Simulation summary

formula	symmetry	system	theory	remark	result
La2FeAlO6	I4/m	+3% biaxial strain in the (001) plane	HSE06 hybrid DFT	not the ground state	lowest zone-centre optic mode frequency (negative when imaginary) -111.4 1/cm
Y2MgPd3Al4	P-4m2, No. 115	-	r2SCAN meta-GGA	-	absorption cross section per particle volume (C_abs/V) for a small sphere immersed in water, 400 to 700 nm 30 μm²/μm³; absorption cross section per particle volume (C_abs/V) for a small sphere immersed in water, 700 to 1350 nm 4.1 μm²/μm³